Simulation summary

Sr<sub>2</sub>GaTcO<sub>6</sub> (strontium gallium technetium oxide) (Fm-3m) by DFT-r2SCAN => magnetic moment on the technetium atom 1.14 μ_B, magnetic moment on the oxygen atom 0.04 μ_B
C₉H₁₀EuN₃O₉ (P1̄) by r²SCAN+rVV10 => magnetic moment on the europium atom 5.95 μ_B
Ti-Mo-Mn compound Ti<sub>5</sub>MoMn<sub>6</sub> (Immm) by DFT-r2SCAN => magnetic moment on the molybdenum atom -0.68 μ_B
rhombohedral La<sub>2</sub>CoMnO<sub>6</sub> by r²SCAN+U => magnetic moment on the cobalt atom 2.52 μ_B, magnetic moment on the manganese atom 2.76 μ_B
Y-Ni-Ru compound Y<sub>2</sub>NiRu (Fm-3m) by DFT-r2SCAN => magnetic moment on the yttrium atom -0.06 μ_B, magnetic moment on the nickel atom 0.51 μ_B, magnetic moment on the ruthenium atom 0.22 μ_B